Ag8Sb (space group I4/mmm, #139), (100) slab, 8.7 Å slab; r²SCAN; mean distance to the nearest neighbour 2.817 Å; distance between the film's outermost nuclei 7.113 Å; shortest distance between two atoms 2.780 Å
Nb2Cu, (001) film, around 9 angstroms thick, outermost niobium swapped out for vanadium; PBEsol; mean distance to the nearest neighbour 2.623 Å; height between the outermost atoms 6.721 Å; distance from a replaced site to the nearest atom of the rest of the film 2.636 Å
MnLi2SiTe4 (space group I-42m, #121), same cell size and shape as MgLi2SiTe4; PBEsol; mean distance to the nearest neighbour 2.613 Å; mean distance from the Mn site to its 4 nearest neighbours 2.734 Å
In3GaAsSb3 (space group Pm, #6), same cell size and shape as In3GaPSb3; r²SCAN; mean distance to the nearest neighbour 2.652 Å; mean distance from the As site to its 4 nearest neighbours 2.639 Å
V2Ni3Pd3 (space group Fmmm, #69), same cell size and shape as V2Pd3Au3; r²SCAN (remark: doubtful); mean distance to the nearest neighbour 2.798 Å; mean distance from the Ni site to its 12 nearest neighbours 2.822 Å
Sr2NiO3Cl, (100) film, around 8 angstroms thick, outermost nickel swapped out for cobalt; PBEsol; mean distance to the nearest neighbour 2.199 Å; height between the outermost atoms 6.513 Å; distance from a replaced site to the nearest atom of the rest of the film 1.780 Å
K3NaMoWO8 (space group P3m1, #156), uniaxial strain ∥ [11-20]: +1%, transverse dimensions constant; HSE06 (remark: doubtful: the cells may differ in a second way, such as a distortion that only some of them made, so their differences needn't come from the stated change); mean distance to the nearest neighbour 2.001 Å; shortest distance from Mo to its first shell of neighbours 1.743 Å; longest distance from Mo to its first shell of neighbours 1.763 Å
Fr2Ni2Br3Cl3 (space group R-3m, #166), same cell size and shape as Fr2Pd2Br3Cl3; r²SCAN; mean distance to the nearest neighbour 2.793 Å; mean distance from the Ni site to its 6 nearest neighbours 2.592 Å